Computed values

Within hybrid DFT (HSE06), a substitutionally disordered alloy of (Bi0.625Sb0.375)2S3 in No. 62 is found to have an E_c(k) − E_VBM at zone-boundary k = (0, 0, 0.5) of 2.03 eV and an E_c(k ≈ (0, 0.26, 0)) − E_VBM of 2.09 eV.
A substitutionally disordered alloy of Cu2.25Ag0.75AsS4 in No. 31 was studied in hybrid DFT (HSE06), where its E_c(k ≈ (0, 0, 0.34)) − E_VBM equals 1.16 eV, its E_c(k) − E_VBM at zone-boundary k = (0, 0, 0.5) equals 1.23 eV and its E_c(k ≈ (0, 0.5, 0.25)) − E_VBM equals 1.38 eV.